DFT results

compound; symmetry; theory; result
MgScTi₄Co₆; I4/mmm, #139; CHGNet 0.3.0 (machine-learned potential); "volume of the unit cell 328.6 Å³; number of formula units Z 2"
Mg₂CoVO₆; P2₁/m, #11; PBE+U; unit cell volume (20 atoms) 187.4 Å³
Na₂YScSeS₃; Pm, #6; DFT (PBEsol); "unit cell volume (8 atoms) 172.6 Å³; volume per atom 21.58 Å³"
LaTaN₃; Imma, #74; r2SCAN meta-GGA; unit cell volume (Z = 4) 268.8 Å³
Ce₅Ti₂O₁₂; C2/m, #12; r2SCAN meta-GGA; unit cell volume (38 atoms) 544.5 Å³
MgAl₂SiO₆; R3, #146; HSE06 hybrid DFT; "unit cell volume (hexagonal axes) 255.0 Å³; number of atoms in the cell 30"
Sn₇Si; P3m1, #156; DFT (PBEsol); "unit cell volume 263.7 Å³; number of formula units Z 1"
Fe₂Sc₃InS₈; R3̄m, #166; DFT (PBE); "unit cell volume (hexagonal axes) 879.3 Å³; number of atoms in the cell 42"
InGaPAs; P3m1, #156; DFT (PBEsol); "unit cell volume 96.04 Å³; number of atoms in the cell 4"
BiSbV₂O₈; I4̄, #82; TM; "unit-cell volume 295.9 Å³; number of formula units Z 2"
ZrVNi; Cmcm, #63; DFT (PBE); "unit cell volume 369.1 Å³; number of atoms in the cell 24"
InAg₂Sb; P6̄m2, #187; DFT (PBE); volume of the unit cell (4 atoms) 95.33 Å³